## tetragonal Cs3NbO8 (cesium niobium oxide) in I-42m
MACE-MPA-0 (machine-learned potential) results
volume of the conventional unit cell (Z = 2): 480.0 Å³
volume per atom: 20.00 Å³